Calculated properties

- CdPb₃SeTe₃ (Amm2): DFT (PBEsol) cell volume V (16 atoms) 504.1 Å³
- AgCa₃In (Cmcm): r2SCAN meta-GGA cell volume V 600.6 Å³, number of atoms in the cell 20
- MgZn3S4 (P-43m): HSE06 hybrid DFT cell volume V 164.9 Å³, number of atoms in the cell 8
- C₉Sc₃Zr₇ (P1): r2SCAN meta-GGA cell volume V 261.6 Å³, number of atoms in the cell 19